We ran r2SCAN on Zn4CdS3Se2 (R3m, #160) and found that its unit cell volume (hexagonal axes) is 658.6 Å³ and its number of formula units Z is 3.